DFT results

| Compound | Space group | Method | Remark | Total spin moment [μB per formula unit] |
|---|---|---|---|---|
| V2W3O12 | Pbcn, orthorhombic | AM05 | other calculations of this phase find no net moment | 4.00 |
| Ba4FeNbO8 | P21/c | r2SCAN+U | the magnetic order is undecided | 2.50 |
| Sr3Sn4 | Cmcm, orthorhombic | r2SCAN | - | 0.00 |
| chalcopyrite AgAlS2 | - | r2SCANh | - | 0.00 |